First-principles data

According to PBEsol, Ba1 Na1 Sb1 Zn1 (F-43m) has an electron band mass of 0.19 m₀.
According to r²SCAN+rVV10, cotunnite-type EuCl2 has an electron band mass of 0.71 m₀.
At the r²SCAN+rVV10 level, C5H6O2S3Se (P21/c) shows an electron band mass of 4.10 m₀.
At the r²SCAN+rVV10 level, PdC10N2H8I2Cl2 (P-1) shows an electron band mass of 2.70 m₀.
At the PBEsol level, SrPdP2O6 (R3) shows an electron band mass of 0.65 m₀.
At the r²SCAN level, Ce3 In1 S6 (P21212) shows an electron band mass of 1.00 m₀.
At the r²SCAN+rVV10 level, C2H6ClN3OS (P21/c) shows an electron band mass of 5.70 m₀.
At the MS-PBEl level, Ga1 La1 Se2 (Pmn21) shows an electron band mass of 0.58 m₀.